Computed values

formula & space group & functional & result \\
\hline
hexagonal Ni$_3$O$_8$Zn$_2$ & P6$_3$mc & r2SCAN+U & n-type DOS effective mass 2.3 m₀; effective DOS N$_c$ (T = 300 K) 9e+19 per cm³; energy difference between the first and second conduction bands 0.12 eV; hole mass 4.7 m₀; DOS effective mass m*$_{DOS}$ (holes) 7.5 m₀; effective DOS N$_v$ (T = 300 K) 5.1e+20 per cm³ \\
tetragonal K$_2$NpS$_4$ & I4/mmm & r2SCAN+rVV10 & n-type DOS effective mass 15 m₀; effective DOS N$_c$ (T = 300 K) 1.5e+21 per cm³; energy separation to the next conduction band of the same spin 0.00 eV; hole mass 0.96 m₀; DOS effective mass m*$_{DOS}$ (holes) 1.4 m₀; effective DOS N$_v$ (T = 300 K) 4.1e+19 per cm³ \\
orthorhombic LiO$_4$RhSn & Imma & DFT-r2SCAN & n-type DOS effective mass 0.75 m₀; effective DOS N$_c$ (T = 300 K) 1.6e+19 per cm³; energy difference between the first and second conduction bands 0.54 eV; hole mass 4.3 m₀; DOS effective mass m*$_{DOS}$ (holes) 4.5 m₀; effective DOS N$_v$ (T = 300 K) 2.4e+20 per cm³ \\
BaNp(PO4)2 & C2/c & DFT-r2SCAN & n-type DOS effective mass 27 m₀; effective DOS N$_c$ (T = 300 K) 3.5e+21 per cm³; energy separation to the next conduction band of the same spin 0.28 eV; hole mass 35 m₀; DOS effective mass m*$_{DOS}$ (holes) 20 m₀; effective DOS N$_v$ (T = 300 K) 2.2e+21 per cm³ \\
C18H9F4NO2 & P-1 & r2SCAN+rVV10 & n-type DOS effective mass 13 m₀; effective DOS N$_c$ (T = 300 K) 1.2e+21 per cm³; energy difference between the first and second conduction bands 0.08 eV; hole mass 7.5 m₀; DOS effective mass m*$_{DOS}$ (holes) 7.8 m₀; effective DOS N$_v$ (T = 300 K) 5.5e+20 per cm³ \\
monoclinic O$_{12}$Sc$_2$Se$_4$Zn & Pc & DFT-r2SCAN & n-type DOS effective mass 6.8 m₀; effective DOS N$_c$ (T = 300 K) 4.5e+20 per cm³; energy difference between the first and second conduction bands 0.00 eV; hole mass 21 m₀; DOS effective mass m*$_{DOS}$ (holes) 16 m₀; effective DOS N$_v$ (T = 300 K) 1.6e+21 per cm³ \\
tetragonal Co$_2$F$_6$Li & P4$_2$nm & r2SCAN+U & n-type DOS effective mass 22 m₀; effective DOS N$_c$ (T = 300 K) 2.7e+21 per cm³; energy separation to the next conduction band of the same spin 0.21 eV; hole mass 25 m₀; DOS effective mass m*$_{DOS}$ (holes) 15 m₀; effective DOS N$_v$ (T = 300 K) 1.4e+21 per cm³ \\
Rb2KIrO6 & Fm-3m & DFT-r2SCAN & n-type DOS effective mass 3.0 m₀; effective DOS N$_c$ (T = 300 K) 1.3e+20 per cm³; energy difference between the first and second conduction bands 0.44 eV; hole mass 6.3 m₀; DOS effective mass m*$_{DOS}$ (holes) 18 m₀; effective DOS N$_v$ (T = 300 K) 1.8e+21 per cm³ \\
C12H12F6N4Si & P-1 & r2SCAN+rVV10 & n-type DOS effective mass 3.3 m₀; effective DOS N$_c$ (T = 300 K) 1.5e+20 per cm³; energy difference between the first and second conduction bands 0.69 eV; hole mass 7.7 m₀; DOS effective mass m*$_{DOS}$ (holes) 10 m₀; effective DOS N$_v$ (T = 300 K) 8.1e+20 per cm³ \\
orthorhombic HgMg$_3$Se$_4$ & Pmn2$_1$ & r2SCAN+rVV10 & n-type DOS effective mass 0.21 m₀; effective DOS N$_c$ (T = 300 K) 2.4e+18 per cm³; energy difference between the first and second conduction bands 0.74 eV; hole mass 1.6 m₀; DOS effective mass m*$_{DOS}$ (holes) 2.1 m₀; effective DOS N$_v$ (T = 300 K) 7.5e+19 per cm³ \\
MgCdS2 & Pna21 & DFT-r2SCAN & n-type DOS effective mass 0.25 m₀; effective DOS N$_c$ (T = 300 K) 3.2e+18 per cm³; energy difference between the first and second conduction bands 1.21 eV; hole mass 1.8 m₀; DOS effective mass m*$_{DOS}$ (holes) 3.0 m₀; effective DOS N$_v$ (T = 300 K) 1.3e+20 per cm³ \\
Mn3Cr3W2O16 & P1 & r2SCAN+U & n-type DOS effective mass 7.4 m₀; effective DOS N$_c$ (T = 300 K) 5e+20 per cm³; energy separation to the next conduction band of the same spin 0.00 eV; energy separation to the opposite-spin conduction band minimum 0.77 eV; hole mass 2.1 m₀; DOS effective mass m*$_{DOS}$ (holes) 2.2 m₀ \\